monoclinic AuSCl (#14) was studied in derived from perturbation theory for the dielectric response (r2SCAN), where its difference between the two largest principal indices equals 0.258.